Simulation summary

- junction between ZnS1−xSex (x = 0.5625) and AlAs0.4375P0.3125Sb0.25, strained to Ge (110): HSE06 with spin–orbit coupling (remark: this method failed a lab check: barrier for electrons) electron barrier from the first layer into the second 0.073 eV
- MoOF2 (space group Immm): r2SCAN+U+rVV10 quadrupole coupling size (O) 0.520 MHz, highest NQR line (O) 0.154 MHz, field gradient Vzz (F) -8.72 ×10²¹ V/m², field gradient's asymmetry (F) 0.91
- Cs3Am2Cl8 (space group P-1): r2SCAN+rVV10 magnetisation 0.33 T, spin polarisation at Fermi level 100 %
- KSi2P3 (space group C2/c), V_{K} center, site 8f at 0.08 0.19 0.07, in the growth that favours it most: r2SCAN with HSE06 band edges (remark: further charges may be stable) formation energy with Fermi level at valence band top (charge 0) 1.10 eV, formation energy with Fermi level at valence band top (charge -1) 1.45 eV